Formula & Space group & Functional & Result \\
\hline
NiAs-type NiTe & P63/mmc & PBEsol & basal-plane resistivity scaling figure of merit (ρ$_{0λ}$) 9.522 10⁻¹⁶ Ω m²; ρλ along the c-axis 6.085 10⁻¹⁶ Ω m²; Poisson's ratio (Hill) 0.355; v$_{L}$ (polycrystal) 4.405 km s⁻¹; transverse sound velocity v$_{t}$ of the polycrystalline aggregate 2.090 km s⁻¹; Debye temperature from elastic constants 268.7 K \\
Sc$_{2}$RuZn & #225 & r²SCAN & ρ 6.19 g cm⁻³; E$_{compound}$ − E$_{competing}$ phases 45 meV atom⁻¹; cohesive energy 4.47 eV per atom; electronic DOS g(E$_{F}$) 0.50 per eV per atom \\
Ga$_{2}$PAs & #166 & PBEsol & volume per atom 17.5 A^3/atom \\
C14 ZrAl2 & P63/mmc & PBEsol & full-QHA α$_{V}$/3 at room temperature (PBEsol) 9.9 ppm/°C; degree of compensation of positive thermal expansion by NTE modes at room temperature, calculated with PBEsol 0.0 % \\